Computed values

hexagonal MoTe2 (P-62c) | r2SCAN+rVV10 | unit cell volume: 1131 Å³ | number of formula units Z: 14
Ni8GeSi3 (Pm) | DFT (LDA) | unit cell volume: 126.3 Å³ | number of formula units Z: 1 | volume per atom: 10.52 Å³
monoclinic Rh2Pt8Sb (C2/m) | DFT-r2SCAN | unit cell volume: 341.0 Å³ | number of formula units Z: 2
orthorhombic CsLiHfSe3 (Cmcm) | r2SCAN+rVV10 | unit cell volume (24 atoms): 638.6 Å³
GeSi5N8 (Pm) | MACE-MPA-0+D3(BJ) (machine-learned potential) | unit cell volume: 150.2 Å³ | number of formula units Z: 1
tetragonal W2GeSiO8 (P-4m2) | PET-OMat-S (machine-learned potential) | unit cell volume: 318.2 Å³ | number of atoms in the cell: 12
tetragonal B2AsSb (P-4m2) | PBE+SOC | unit cell volume: 64.54 Å³ | number of atoms in the cell: 4
rhombohedral Mg2Hg2ZnTe5 (R3m) | DFT-r2SCAN | unit cell volume (hexagonal axes): 1002 Å³ | number of formula units Z: 3
orthorhombic Pb6Zn2Se3Te5 (Amm2) | GFN1-xTB (tight binding) | unit cell volume: 877.9 Å³ | number of formula units Z: 2
orthorhombic YNiAl2 (Cmcm) | revTPSS | unit cell volume: 279.2 Å³ | number of atoms in the cell: 16 | volume per atom: 17.45 Å³
cubic SrCd (Pm-3m) | MACE-MPA-0 (machine-learned potential) | unit cell volume (2 atoms): 67.89 Å³
monoclinic Ca2Fe2Si2N (C2/m) | DFT-r2SCAN | unit cell volume (Z = 2): 225.1 Å³
monoclinic Ge2CO6 (C2) | DFT-PBEsol | unit cell volume (Z = 2): 200.5 Å³
orthorhombic SiSn (Imm2) | PW91 | unit cell volume: 339.4 Å³ | number of atoms in the cell: 12 | volume per atom: 28.29 Å³
cubic ErGa7 (Fm-3m) | DFT-r2SCAN | unit cell volume: 593.9 Å³ | number of atoms in the cell: 32 | volume per atom: 18.56 Å³
orthorhombic Ta9W6TlIn2 (Pmmn) | DFT-r2SCAN | unit cell volume: 676.4 Å³ | number of atoms in the cell: 36
ilmenite-type LiNbO3 (R-3) | r2SCAN+D3(BJ) | unit cell volume (hexagonal axes): 328.2 Å³ | number of atoms in the cell: 30
CdCo2O3 (Cm) | CHGNet 0.3.0 (machine-learned potential) | unit cell volume: 328.9 Å³ | number of formula units Z: 4
orthorhombic Sc4GaO (Cmcm) | DFT-r2SCAN | unit cell volume (Z = 4): 423.6 Å³
cubic Ag2S (Fm-3m) | DFT-PBEsol | unit cell volume: 226.3 Å³ | number of formula units Z: 4 | volume per atom: 18.86 Å³
Bi3SbSe4S4 (Cm) | vdW-DF-cx | unit cell volume (Z = 2): 609.1 Å³
cubic AlB3As4 (P-43m) | DFT-PBEsol | unit cell volume: 127.1 Å³ | number of formula units Z: 1
tetragonal Zr2N2O (I4/mmm) | DFT-PBEsol | unit cell volume (10 atoms): 175.6 Å³
hexagonal V6NiBi2 (P-62m) | DFT-r2SCAN | unit cell volume: 144.3 Å³ | number of atoms in the cell: 9
Cr2AlB2 MAB phase | PET-OMat-S (machine-learned potential) | unit cell volume (10 atoms): 94.25 Å³
hexagonal YRhP (P-62m) | DFT-PBE | unit cell volume (9 atoms): 155.2 Å³ | volume per atom: 17.24 Å³
tetragonal CaNiIrP2 (I-4m2) | DFT-r2SCAN | unit cell volume (10 atoms): 150.6 Å³
rhombohedral Tl2Ga2Se3Te (R3m) | SCAN+rVV10 | unit cell volume (hexagonal axes): 695.2 Å³ | number of atoms in the cell: 24
rhombohedral K5HCl4 (R-3m) | DFT-PBEsol | unit cell volume (hexagonal axes): 869.8 Å³ | number of atoms in the cell: 30 | volume per atom: 28.99 Å³
monoclinic KRbAl2Te4 (P2/m) | DFT-r2SCAN | unit cell volume (8 atoms): 299.2 Å³
Ge3Si5 (I-42m) | DFT-PBEsol | unit cell volume: 335.1 Å³ | number of atoms in the cell: 16 | volume per atom: 20.94 Å³
TiSnS2 (R-3m) | r2SCAN+rVV10 | unit cell volume (hexagonal axes): 250.8 Å³ | number of atoms in the cell: 12